In$_4$AgNi in P4/mmm, #123 / HISS / mean density of states in a window of roughly ±0.2 eV centred on E$_F$ 0.273 states/eV per atom
BiZnFeO5 in P21/c / r2SCAN+U / energy above the convex hull 97 meV atom⁻¹ / density ρ 6.17 g/cm^3 / heat of formation with spin-orbit effects included -1.254 eV per atom
ordered Ba<sub>0.5</sub>Ca<sub>0.5</sub>O in Pnma, Ba vacancy / r2SCAN with HSE06 band edges (remark: further charges may be stable) / 300 K emission peak width (FWHM) for capture of a CBM electron by the -1 charge state 0.55 eV
MgHgSe$_2$ in Pmc2$_1$, #26, (001) biaxial strain, ε = +2.4% / PBEsol / atomic volume 28 Å³/atom